Simulation summary

Compound & Symmetry & Theory & Magnetic moment [μB per atom] \\
\hline
tetragonal AgLi$_3$Te$_2$ & P-4m2, No. 115 & r²SCAN+rVV10 & 0.0 \\